[r2SCAN+rVV10] Rb3GaS3 [C2/m, No. 12]: electron effective mass at 14° from [101] = 0.32 mₑ, electron effective mass along [010] = 0.34 mₑ, electron effective mass at 7° from [10−1] = 0.39 mₑ
[r2SCAN+U] KFePdF6 [P312, No. 149]: electron mass m* in the basal (ab) plane = 19 mₑ, electron effective mass me* along the c direction = 33 mₑ
[r2SCAN+rVV10] KOsBr6 [R-3m, No. 166]: electron mass m* in the basal (ab) plane = 3.9 mₑ, electron effective mass me* along the c direction = 4.7 mₑ
[r2SCAN+U+rVV10] Co3MnO8 [R-3m, No. 166]: electron mass m* in the basal (ab) plane = 5.1 mₑ
[r2SCAN+U] Ba2FeScO5 [Cmc21, No. 36]: electron effective mass me* along the c direction = 15 mₑ, effective electron mass in the a direction = 24 mₑ
[r2SCAN+rVV10] Rb2GaAlS4 [Fddd, No. 70]: effective electron mass in the a direction = 0.36 mₑ, electron effective mass along [010] = 0.47 mₑ, electron effective mass me* along the c direction = 0.58 mₑ
[r2SCAN+U] FeV5O12 [P1]: electron effective mass me* at 9° from a = 3.0 mₑ, effective mass of electrons at an angle of 13° to the normal of the ab plane = 5.7 mₑ, effective mass of electrons (9° from the normal to the a–c plane) = 18 mₑ
[r2SCAN+rVV10] (C4H8N10)Cl2·2H2O [P-1, No. 2]: electron effective mass at 3° from [10−1] = 4.5 mₑ, electron effective mass at 24° from [101] = 26 mₑ